Formula & Symmetry & Method & Result \\
\hline
Li$_2$HgSnSeTe$_3$ & Cm & DD-r2SCANH & computed VBM–CBM gap 1.47 eV \\
Sc$_3$Ag$_4$Si$_4$ & Immm & r2SCAN meta-GGA & interband contribution to ε$_2$ at 3 eV 16; interband contribution to ε$_2$ at 5 eV 8.3 \\